crystal	space group	theory	result
Cu6MoTi	No. 25	PET-OMAD-S (machine-learned potential)	volume of the conventional unit cell (Z = 1) 99.34 Å³
Pt7Fe2	No. 189	DFT-r2SCAN	unit cell volume 133.9 Å³; number of atoms in the cell 9
NiMgLaSi2	No. 119	DFT-r2SCAN	unit-cell volume (Z = 2) 184.1 Å³
chalcopyrite cadmium tin phosphide	-	optB88-vdW	volume of the unit cell (16 atoms) 427.3 Å³; volume per atom 26.70 Å³
orthorhombic gadolinium chromite	-	PBE+U	unit-cell volume (20 atoms) 230.6 Å³; volume per atom 11.53 Å³
PtNi8Co2	No. 12	DFT-r2SCAN	cell volume (Z = 2) 242.9 Å³; volume per atom 11.04 Å³
zinc-blende ZnTe	-	PBE+D3(BJ)	conventional cell volume 223.6 Å³; number of atoms in the cell 8; volume per atom 27.95 Å³
Na2CdO2	P212121	DFT-r2SCAN	unit cell volume (Z = 4) 282.8 Å³